DFT results

## RuAsSe (P2$_{1}$)
HSE results
shortest distance from Se to its first shell of neighbours: 2.400 Å
longest distance from Se to its first shell of neighbours: 2.534 Å